Computed values

According to hybrid DFT (HSE06), an aluminum vacancy in rhombohedral perovskite lanthanum aluminate has a net magnetic moment of the defect with charge 0 of 1 μB and a net magnetic moment of the defect with charge -3 of 0 μB.
At the DFT (r2SCAN) level, the Al3BN4(010) surface in Cm, #8 (outermost layer Al3BN4, subsurface Al3BN4) shows a γ_surf of 1.9 J m⁻².
At the PET-OMat-S (machine-learned potential) level, ordered Zr0.5Ti1.5CSe in P3m1, #156 shows a lowest Γ-point phonon frequency excluding acoustic modes (imaginary reported as negative) of 114.7 cm-1.
According to DFT (r2SCAN), LaRhCuGa2 in I-4m2 has a Fermi-level DOS projected onto La 5d orbitals (per eV per La atom) of 1.26, a Fermi-level DOS projected onto La 4f orbitals (per eV per La atom) of 0.11, a Fermi-level DOS projected onto Rh 4d orbitals (per eV per Rh atom) of 1.03, a Fermi-level DOS projected onto Cu 3d orbitals (per eV per Cu atom) of 0.18, a Fermi-level DOS projected onto Ga 4s orbitals (per eV per Ga atom) of 0.065 and a Fermi-level DOS projected onto Ga 4p orbitals (per eV per Ga atom) of 0.83.
According to DFT (r2SCAN), EuRuRhGe2 in I-4m2, #119 has a calculated band gap of 0.0 eV.
According to DFT (LDA), the MoCr(010) surface in Cmmm, #65 (d_slab = 8.5 Å) (remark: doubtful: it includes the strain energy of another functional's geometry) has a γ_surf of 3.2 J m⁻².
According to r²SCAN with HSE06 band edges, a chlorine atom occupying a selenium lattice site in BiRuSe in P21/c, #14 (remark: further charges may be stable) has a (+/0) level relative to the valence band maximum of 0.94 eV and a (+/0) level's depth below the conduction band minimum of 0.01 eV.
According to DFT (r2SCAN), Pt2CuAl5 in Pm, #6 has a ρ_calc of 8.347 g/cc, an average nearest-neighbor distance of 2.551 Å, a unit cell dimension a of 4.467 Å, a b of 3.056 Å, a lattice parameter c of 8.790 Å and a lattice parameter β (conventional cell) of 102.6 °.
At the DFT (r2SCAN) level, the (010) surface of Ca3Zn2Ga3 in Cmcm shows a molecular N2 adsorption energy (DFT, r2SCAN) of -0.21 eV.
At the DFT (r2SCAN) level, BiTaO4 in Cm shows a mean Bader effective charge QB of Bi of 1.98 e, a mean Bader effective charge QB of Ta of 3.02 e and a mean Bader effective charge QB of O of -1.25 e.
According to r²SCAN with HSE06 band edges, a tin atom occupying a gallium lattice site in Ga2Si2O7 in P21/c, #14 (defect formation energy minimized over growth conditions) has a midgap formation energy of 0.23 eV.
At the r²SCAN+rVV10 level, Pt (100) on Pd20Te7 (01-12) shows an interfacial work of separation of 3.05 J m⁻², a smallest cross-interface atomic separation of 2.50 Å and a ΔΦ (film relative to the substrate) of 1.10 eV.
According to DFT (r2SCAN), HoCoGe in Pnma, #62 has an occupation n_4p per Ge atom of 3.2 and a band center ε_4p − EF of occupied Ge states of -2.94 eV.
According to DFT (r2SCAN), WAl in P4/nmm, #129 has a mean atomic volume of 15 Å3/atom.
According to DFT (r2SCAN), Y4CoAg in F-43m has a Fermi-level DOS projected onto Y 4d orbitals (per eV per Y atom) of 1.14, a Fermi-level DOS projected onto Co 3d orbitals (per eV per Co atom) of 0.55 and a Fermi-level DOS projected onto Ag 4d orbitals (per eV per Ag atom) of 0.043.
According to r²SCAN+U and HSE06, Ta3W(PO4)6 in R3, #146 has a high-frequency dielectric constant of 3.16, a lattice contribution to the static dielectric constant of 5.87, an optical index n of 1.78, a n_max − n_min of 0.022, an electronic zero-frequency reflectivity R(0) of 0.078 and a high-frequency polarizability α∞ of 48.6 Å³ per formula unit.
At the r²SCAN+rVV10 with HSE06 band edges level, Cd3BeTe4 in I-42m, #121 shows a p-type doping limit above the VBM of -0.45 eV and an EC − EF at the n-type dopability limit of 0.30 eV.
At the DFT (r2SCAN) level, Ta2NbO7F in Cmmm, #65 shows a spin-orbit-corrected cohesive energy E_coh of 6.91 eV atom⁻¹.
According to DFT (r2SCAN), a defect pair of an aluminum atom occupying a boron lattice site and a carbon atom occupying a nitrogen lattice site in h-boron nitride has a complex binding energy ((Al_B–C_N) (q = +1) from Al_B (q = 0) + C_N (q = +1), energy released on pairing) of 0.44 eV, a complex binding energy ((Al_B–C_N) (q = 0) from Al_B (q = 0) + C_N (q = 0), energy released on pairing) of -0.18 eV and a complex binding energy ((Al_B–C_N) (q = -1) from Al_B (q = 0) + C_N (q = -1), energy released on pairing) of -0.41 eV.
According to r²SCAN+rVV10, La3YBi5 in P63/mcm has a mean Bader effective charge QB of La of 1.46 e, a mean Bader effective charge QB of Y of 1.51 e and a mean Bader effective charge QB of Bi of -1.18 e.
According to r²SCAN+U, CuCoV2O7 in P1 has an occupation n_2p per O atom of 4.9 and a DOS-weighted average of E − E_VBM over occupied O 2p states of -3.42 eV.
According to DFT (PBEsol), Al3P2As in P3m1, #156 (biaxial ε∥ = +1.5%, (0001) plane) has a mean atomic volume of 22 Å3/atom.
According to r²SCAN+rVV10, Ta (110) on Ga2AsP (100) [zincblende (110)] (remark: this method failed a lab check: work of separation) has an interfacial work of separation of 2.96 J m⁻².
According to r²SCAN+U, LuVF6 in C2/m, #12 has a saturation magnetization of 0.18 T.